AlB2-type ScB2 in P6/mmm, at 20 GPa; PBEsol; standard entropy at 298.15 K 28.722 J/(mol K)
LiTlO₂ (lithium thallium oxide) in I4₁/amd, element: Li; r2SCAN, harmonic, at constant volume; constant-volume heat capacity at 298 K (r2SCAN, harmonic approximation) 87.2 J/(mol K)